| Crystal | Symmetry | lab value | Functional | Result |
|---|---|---|---|---|
| tetragonal PdCrSbO₆ | P4₂nm | - | r²SCAN | rigidity modulus 79 GPa; Young's modulus 213 GPa |
| orthorhombic K₂PrCl₅ | Pnma | - | r2SCAN+rVV10 | rigidity modulus 13.6 GPa; Young's modulus 34.3 GPa; Poisson's ratio σ 0.26; ρ_calc 3.03 g/cm3; modulus of hydrostatic compression 22.8 GPa; universal anisotropy index A^U 0.41 |
| C5H4N2O7U | P21/c | - | r2SCAN+rVV10 | rigidity modulus 14.5 GPa; Young's modulus 38.0 GPa; Poisson's ratio σ 0.31; ρ_calc 3.67 g/cm3; modulus of hydrostatic compression 25.7 GPa; universal anisotropy index A^U 6.6 |
| Al2W3O12 | Pbcn | - | r²SCAN | rigidity modulus 42 GPa; Young's modulus 100 GPa |
| NiZrS2 | P3m1 | - | r2SCAN+rVV10 | rigidity modulus 60 GPa; Young's modulus 155 GPa |
| triclinic C₂₀H₁₂FeN₈Pd | P-1 | - | r2SCAN+rVV10 | rigidity modulus 12.7 GPa; Young's modulus 32.7 GPa; Poisson's ratio σ 0.28; ρ_calc 1.94 g/cm3; modulus of hydrostatic compression 16.4 GPa; universal anisotropy index A^U 17 |
| monoclinic Mn₃Ga₄ | C2/m | - | r²SCAN | rigidity modulus 39 GPa; Young's modulus 100 GPa |
| orthorhombic PbBiCu₄FeS₆ | Pmc2₁ | density = 6.06 g/cm³ (miharaite) | r²SCAN | rigidity modulus 28.1 GPa; Young's modulus 74.1 GPa; Poisson's ratio σ 0.32; ρ_calc 6.09 g/cm3; modulus of hydrostatic compression 67.5 GPa; universal anisotropy index A^U 0.41 |